Computed values

| Formula | Space group | System | Method | Remark | Result |
|---|---|---|---|---|---|
| Ga5As3S3 | Pmm2 | S antisite on the As site (S_{As}), 1c site (0.5, 0, 0.26) | r2SCAN with HSE06 band edges | - | (+1/0) donor level above the valence band 1.69 eV; donor ionization energy (+1/0) 0.02 eV |
| Ca3Ga2N4 | C2/c | Tb on Ca's site, site 4e at 0 0.1 0.25 | HSE06 hybrid DFT | 4f levels left out | (+1/−1) transition level above the valence band 2.94 eV; (+1/−1) transition level below the conduction band 0.24 eV |